| Formula | Space group | Theory | Magnetic moment [μ_B/atom] |
|---|---|---|---|
| AgMo6Se8 | R-3, rhombohedral | r2SCAN | 0.0 |
| Ag3Te4Cl | R3m, rhombohedral | r2SCAN+rVV10 | 0.0 |
| Cs2AcBr5 | Pnma, orthorhombic | HSEsol | 0.0 |
| Ba2Pd6Cd | R-3m, rhombohedral | r2SCAN | 0.0 |
| Mg3Pd | Cmcm | PBE | 0.0 |
| KBaTe4 | I422 | r2SCAN | 0.0 |
| Mn4SeTe3 | Pmm2 | LDA | 0.0 |
| Zr3Co3Sb4 | Fdd2, orthorhombic | r2SCAN | 0.1 |